Calculated properties

GeSi2Sn (#25) ((001) in-plane biaxial strain of +0.75%) was studied in rev-vdW-DF2, where its elastic strain energy equals 1.000 meV per atom and its mean in-plane normal stress in the tension-positive convention equals 0.843 GPa.